Simulation summary

At the r2SCAN+rVV10 level, C2H12GaN2O11P3 in Cc, monoclinic shows a shortest H–O distance of 1.01 Å, a shortest N–H distance of 1.03 Å, a shortest H–C distance of 1.09 Å, a shortest P–O distance of 1.50 Å and a shortest Ga–O distance of 1.93 Å.
At the r2SCAN level, AgGa3La2Zn4 in P-4m2, tetragonal shows an imaginary dielectric function ε_2 (interband only) at 0.5 eV of 71, an imaginary dielectric function ε_2 (interband only) at 0.75 eV of 37, an imaginary dielectric function ε_2 (interband only) at 1 eV of 29, an imaginary dielectric function ε_2 (interband only) at 1.25 eV of 23, an imaginary dielectric function ε_2 (interband only) at 1.5 eV of 21 and an imaginary dielectric function ε_2 (interband only) at 2 eV of 21.
According to r2SCAN+U, As4Ca3Co3O16 in P2_1/c, monoclinic has an O 2p orbital occupancy per atom of 5.1 and a band center ε_2p − E_VBM of occupied O states of -2.95 eV.
At the r2SCAN level, AsCo2Hf4P in Pm, monoclinic shows an electronic density of states N(E_F) with SO coupling of 0.58 per eV per atom.
According to r2SCAN, Y6Ni2N in P21/c has an Y 4d orbital occupancy per atom of 2.0, an occupied Y 4d band centre relative to E_F of -1.58 eV, a Ni 3d orbital occupancy per atom of 8.9, an occupied Ni 3d band centre relative to E_F of -1.96 eV, a N 2p orbital occupancy per atom of 4.2 and an occupied N 2p band centre relative to E_F of -3.64 eV.
According to r2SCAN, AsHgO3 in P-31m, trigonal has a bulk modulus B of 103 GPa.
At the r2SCAN level, Fe2NiGa in I4/mmm shows an electric field gradient V_zz at Ga of -2.42 ×10²¹ V/m², a Ga-site field-gradient asymmetry parameter of 0.00, a Ga quadrupolar coupling constant C_Q (absolute value) of 9.99 MHz and a frequency of the uppermost Ga NQR line of 4.99 MHz.
According to r2SCAN+rVV10, P4/mmm FePt(001) on Pm-3m RuAl(100) has a work of separation per unit area of 5.18 J/m2, a shortest nearest-neighbor distance across the interface of 2.41 Å and a ΔΦ (film relative to the substrate) of 0.00999 eV.
At the HSE06 level, Ga2Al2AsSb3 in P3m1 shows a Voigt–Reuss–Hill shear modulus of 34.52 GPa, a Hill-averaged Young's modulus of 86.30 GPa, a C11 of 106.3 GPa, a C12 of 36.04 GPa, a C13 of 26.32 GPa and a C33 of 128.6 GPa.
At the r2SCAN+rVV10 level, C22H26Br2N2O2 in P-1, triclinic shows a hull distance of 205 meV/atom, an E_coh of 4.73 eV/atom and a ρ of 1.69 g/cc.
According to r2SCAN, CuIrRhZr in Pmmm, orthorhombic has an electric field gradient V_zz at Cu of -2.34 ×10²¹ V/m², a Cu-site field-gradient asymmetry parameter of 0.01, a Cu quadrupolar coupling constant C_Q (absolute value) of 12.4 MHz and a frequency of the uppermost Cu NQR line of 6.22 MHz.
According to r2SCAN, CoTc3 in Pmmn, orthorhombic has a formation enthalpy of 0.09 eV/atom.
At the r2SCAN+rVV10 level, BaO4Pb3 in P-62c, hexagonal shows a formation enthalpy of -1.71 eV/atom.
At the r2SCAN + SOC level, n-type carriers in emplectite (BiCuS2) (remark: The undoped crystal's own electrons and holes change the coefficient by 10 μV/K or more up to 10¹⁸ per cm³ at 600 K and up to 10²⁰ at 900 K, and the second set's often at heavier doping and lower temperature too. Those values hang on the gap, and on giving electrons and holes the same relaxation time. r2SCAN usually makes a gap too narrow) shows a 600 K Seebeck coefficient when doped to 1e+18 carriers per cubic centimeter of -437 μV K⁻¹, a 600 K Seebeck coefficient when doped to 1e+19 carriers per cubic centimeter of -489 μV K⁻¹, a 600 K Seebeck coefficient when doped to 1e+20 carriers per cubic centimeter of -307 μV K⁻¹ and a 600 K Seebeck coefficient when doped to 1e+21 carriers per cubic centimeter of -140 μV K⁻¹.
According to r2SCAN, BCu2GaS4 in I-4, tetragonal has a phonon contribution to the Helmholtz free energy (T = 50 K) of 51 meV/atom, a phonon contribution to the Helmholtz free energy (T = 100 K) of 49 meV/atom, a phonon contribution to the Helmholtz free energy (T = 200 K) of 36 meV/atom, a phonon contribution to the Helmholtz free energy (T = 298 K) of 14 meV/atom, a phonon contribution to the Helmholtz free energy (T = 600 K) of -91 meV/atom and a phonon contribution to the Helmholtz free energy (T = 1000 K) of -287 meV/atom.
According to r2SCAN, KScSe2 in P-3m1, trigonal has a cell parameter a of 3.976 Å, a c of 7.731 Å, a ρ of 3.797 g/cc and an average distance from each atom to its closest neighbor of 2.882 Å.
At the HSE06 level, Tl2PdHgI6 in C2/m shows a computed band gap E_g of 2.02 eV.
According to HSE06, Al4C4Si in P6_3mc, hexagonal (-1.5% equibiaxial strain in (0001)) (remark: without LO-TO splitting) has a maximum zone-center phonon frequency (no LO-TO splitting) of 925 cm^-1.
According to r2SCAN, Fe4NbZr5 in P4/mmm, tetragonal has an electric field gradient V_zz at Nb of 1.46 ×10²¹ V/m², a Nb-site field-gradient asymmetry parameter of 0.00, a Nb quadrupolar coupling constant C_Q (absolute value) of 11.3 MHz and a frequency of the uppermost Nb NQR line of 1.88 MHz.
At the r2SCAN+rVV10 level, C16H16N2O4S in P2_1, monoclinic shows an electric field gradient V_zz at S of -18.4 ×10²¹ V/m², a S-site field-gradient asymmetry parameter of 0.20, a S quadrupolar coupling constant C_Q (absolute value) of 30.9 MHz and a frequency of the uppermost S NQR line of 15.5 MHz.
At the PET-OMAD-S (machine-learned potential) level, ordered W0.8Mo0.2 in Fmmm, orthorhombic (ε_[010] = +2.4%, uniaxial) (remark: without LO-TO splitting) shows a maximum zone-center phonon frequency (no LO-TO splitting) of 230 cm^-1.
According to MACE-MPA-0 (machine-learned potential), antiperovskite Cu4N has a longitudinal acoustic velocity (polycrystalline average) of 5.130 km s⁻¹, a transverse elastic wave velocity in the polycrystal of 2.435 km s⁻¹ and an elastic Debye temperature θ_D of 361.8 K.
At the r2SCAN level, Ca2La3O14Sb3 in R-3m, rhombohedral shows an in-plane (ab) hole effective mass of 3.0 m_0 and a hole effective mass along the c axis of 7.4 m_0.
According to r2SCAN, NiTi5Zn4 in P4/mmm, tetragonal has an imaginary dielectric function ε_2 (interband only) at 0.5 eV of 55, an imaginary dielectric function ε_2 (interband only) at 0.75 eV of 37, an imaginary dielectric function ε_2 (interband only) at 1 eV of 24, an imaginary dielectric function ε_2 (interband only) at 1.25 eV of 21, an imaginary dielectric function ε_2 (interband only) at 1.5 eV of 21 and an imaginary dielectric function ε_2 (interband only) at 2 eV of 17.
At the r2SCAN shifted to the HSE06 gap + SOC level, LiSrBiS3 in P21/m shows a refractive index at 589 nm in a direction 28° from the a axis of 3.05, a n at 589 nm along the indicatrix axis 41° from the crystallographic c axis of 3.34 and a n_b(589 nm) of 3.35.
At the r2SCAN level, Cu8S8Sn in P-4m2, tetragonal shows a stiffness coefficient c11 of 127 GPa, a stiffness coefficient c12 of 53.3 GPa, a stiffness coefficient c13 of 72.7 GPa, a stiffness coefficient c33 of 111 GPa, a stiffness coefficient c44 of 36.9 GPa and a stiffness coefficient c66 of 15.3 GPa.
At the r2SCAN + SOC level, n-type carriers in platinum(II) sulfide in P4_2/m, tetragonal (remark: The undoped crystal's own electrons and holes change the coefficient by 10 μV/K or more up to 10¹⁹ per cm³ at 600 K and up to 10²⁰ at 900 K, and the second set's often at heavier doping and lower temperature too. Those values hang on the gap, and on giving electrons and holes the same relaxation time. r2SCAN usually makes a gap too narrow. HSE06 gives these bands a gap of 1.19 eV) shows a 300 K Seebeck coefficient when doped to 1e+18 carriers per cubic centimeter of -471 μV K⁻¹, a 300 K Seebeck coefficient when doped to 1e+19 carriers per cubic centimeter of -275 μV K⁻¹, a 300 K Seebeck coefficient when doped to 1e+20 carriers per cubic centimeter of -99 μV K⁻¹ and a 300 K Seebeck coefficient when doped to 1e+21 carriers per cubic centimeter of -43 μV K⁻¹.
At the r2SCAN level, γ-sodium aluminate (remark: signs depend on the cell's orientation) shows an electro-optic coefficient r41 of -0.14 pm/V.
According to r2SCAN, O6ScSr2Ta in R-3, rhombohedral has a computed band gap E_g of 4.01 eV.
At the r2SCAN + SOC level, electrons in Ag2TeSe2S in Cc (remark: The undoped crystal's own electrons and holes change the coefficient by 10 μV/K or more up to 10¹⁹ per cm³ at 900 K, and the second set's often at heavier doping and lower temperature too. Those values hang on the gap, and on giving electrons and holes the same relaxation time. r2SCAN usually makes a gap too narrow. HSE06 gives these bands a gap of 1.24 eV) shows a 300 K Seebeck coefficient when doped to 1e+18 carriers per cubic centimeter of -458 μV K⁻¹, a 300 K Seebeck coefficient when doped to 1e+19 carriers per cubic centimeter of -273 μV K⁻¹, a 300 K Seebeck coefficient when doped to 1e+20 carriers per cubic centimeter of -141 μV K⁻¹ and a 300 K Seebeck coefficient when doped to 1e+21 carriers per cubic centimeter of -52 μV K⁻¹.
According to r2SCAN, CaPt2Ti in P4/mmm, tetragonal has a N(E_F) of 0.66 per eV per atom.
At the r2SCAN level, AgPd3S4 in P42/m shows a resistivity–mean free path product along the worst axis of 59.4 ×10⁻¹⁶ Ω m².